Formula & Space group & Functional & Permittivity at 633 nm (ε1) & Permittivity at 633 nm (ε2) \\
\hline
Ba3Pt2Sn3 & Cmcm & r2SCAN & 2.2 & 11 \\
titanium arsenide (Ti2As) & Pnma, No. 62 & r2SCAN & 1.7 & 20 \\
gold antimonide (Au4Sb) & I4/m, No. 87 & r2SCAN & -17 & 24 \\
ZrTi2Nb intermetallic & P4/mmm, No. 123 & r2SCAN & -2.3 & 17 \\
MgFe6Sn6 & P6/mmm & r2SCAN & 6.1 & 23 \\
barium gallium tin germanide (Ba2Ga4SnGe3) & P-4m2, No. 115 & r2SCAN & 5.1 & 20 \\
tantalum iridium boride (TaIrB) & Pmma, No. 51 & r2SCAN & 11 & 24 \\
magnesium scandium sulfide (MgSc2S3) & P-3m1, No. 164 & r2SCAN & 1.1 & 12 \\
Sc5Rh2Ga5 intermetallic & Immm, No. 71 & r2SCAN & 3.7 & 19 \\
Mg2ZnAl3 & Cm & r2SCAN & -6.2 & 57 \\
cobalt aluminum germanide (Co2Al2Ge) & P-3m1, No. 164 & r2SCAN & 2.8 & 13 \\
ZrTa5Nb6 intermetallic & Immm, No. 71 & r2SCAN & -5.1 & 9.8 \\
MgPt4CuGa2 intermetallic & R-3m, No. 166 & r2SCAN & -3.9 & 9.3 \\
barium silver gallium germanide (BaAg2GaGe) & P4/nmm, No. 129 & r2SCAN & -8.1 & 11 \\
lanthanum rhodium germanide (La2Rh5Ge4) & Fmmm, No. 69 & r2SCAN & 3.4 & 15 \\
scandium titanium nitride (ScTiN2) & P4/mmm, No. 123 & r2SCAN & 1.2 & 2.8 \\
strontium magnesium palladium arsenide (Sr2MgPd3As4) & P-4m2, No. 115 & r2SCAN & -3.0 & 5.6 \\
titanium bismuth nitride (Ti6BiN) & R-3m, No. 166 & r2SCAN & 4.8 & 30 \\
Ca5Ag4Ga intermetallic & P4/mmm, No. 123 & r2SCAN & -8.6 & 7.6 \\
LaNiGeSi2 & I4mm & r2SCAN & 2.2 & 26 \\
Sc5IrGa2 intermetallic & I4/mcm, No. 140 & r2SCAN & -2.5 & 14 \\
magnesium nickel phosphide (MgNi4P3) & P4/mmm, No. 123 & r2SCAN & -2.0 & 9.2 \\
strontium nickel germanide (SrNi2Ge2) & I4/mmm, No. 139 & r2SCAN & 2.0 & 9.3 \\
Mn2Co4Zn3 intermetallic & P-3m1, No. 164 & r2SCAN & 0.92 & 15 \\